At the derived from VASP (r²SCAN) and from harmonic phonons (PBEsol) level, CaSmCuCoO6 (R3) shows a volumetric heat capacity at 298 K (PBEsol, harmonic approximation) of 3.20 MJ/(m³·K).